Simulation summary

crystal & space group & theory & remark & formation energy [eV/atom] \\
\hline
YCu3Zn2 & Cmmm & r²SCAN & - & -0.29 \\
Cu3O2(BO3) & P2_1/c & r²SCAN & - & -1.22 \\
ZrTiGe2Se2 & P4mm & r²SCAN & - & -1.01 \\
Fr2Mg3S4 & Ibam & r2SCAN+rVV10 & - & -1.61 \\
Ba2SmInTe5 & Cmc2_1 & HSEsol & - & -1.54 \\
LiBe2BO4 & Pmn2_1 & r²SCAN & - & -2.76 \\
Ca3AuIn3Ge2 & P-62m & HSE & doubtful: it includes the strain energy of another functional's geometry & -0.62 \\
Li8IrO6 & R-3 & r²SCAN & - & -1.80 \\
MoSi2-type OsAl2 & - & vdW-DF3-opt2 & - & -0.54 \\
La2Lu2Ge2O & I4/mmm & optPBE-vdW & doubtful: it includes the strain energy of another functional's geometry & -1.49 \\
Rb2P2SO5 & Imm2 & r²SCAN & - & -2.03 \\
YScCu2Ga2 & P-3m1 & HSE & doubtful: it includes the strain energy of another functional's geometry & -0.58 \\
NaAc3GeS3 & Pm-3m & r²SCAN & - & -1.89 \\
RbAg3Zn4F12 & Im-3 & r²SCAN & - & -2.22 \\
La2Ir3CuAs4 & P-4m2 & r²SCAN & - & -0.86 \\
Mo2Mn4Al3C3 & C2/c & r²SCAN & - & -0.16 \\
Ta5Nb7 & Cmmm & r²SCAN & - & 0.00 \\
Cd3BeS4 & P-43m & r²SCAN & - & -0.86 \\
BaPuV2O8 & C2/m & r2SCAN+U & - & -2.91 \\
Ca2PtO4 & Cmmm & MACE-MPA-0 (machine-learned potential) & - & -2.19 \\
Mg2AgAl & Cmcm & r²SCAN & - & -0.12 \\
ReWCr10 & P-1 & r²SCAN & - & 0.24 \\
TiTa2Nb3 & P4/mmm & HSE & - & 0.06 \\
LaTe3 & Cmcm & BLYP & it relaxed far from the starting structure & -1.06 \\